First-principles data

CdHg4Se3S2 (P1) / r2SCAN / cell volume (10 atoms): 280.7 Å³
orthorhombic Cd2Sn2S3Te (No. 38) / LDA / cell volume V: 369.7 Å³ / number of atoms in the cell: 16
tetragonal HfNi2Cu (No. 119) / SevenNet-l3i5 (machine-learned potential) / unit cell volume (Z = 2): 107.6 Å³
orthorhombic CoAuCu2Zn4 (No. 47) / PBE / unit-cell volume (Z = 1): 108.9 Å³
orthorhombic YPd (No. 63) / LDA / unit-cell volume (Z = 4): 167.1 Å³
LiBaBiTe (I4/mmm) / r2SCAN+rVV10 / cell volume V: 507.0 Å³ / number of formula units Z: 4 / volume per atom: 31.69 Å³
Sr2CuO2Cl (R-3m) / r2SCAN+rVV10 / unit cell volume (hexagonal axes, Z = 3): 376.9 Å³
cubic BaB6 (No. 221) / AM05 / volume of the unit cell: 76.47 Å³ / number of atoms in the cell: 7
tetragonal Mg2CdZnSe4 (No. 115) / r2SCAN / unit cell volume: 207.8 Å³ / number of formula units Z: 1
BSi2P (I-42d) / TPSSh / unit cell volume (16 atoms): 242.2 Å³
rhombohedral InTe (No. 160) / LDA / cell volume (hexagonal axes, 12 atoms): 402.8 Å³
monoclinic Sb4TeSe5 (No. 8) / PET-OMat-S+D3(BJ) (machine-learned potential) / conventional cell volume: 547.9 Å³ / number of formula units Z: 2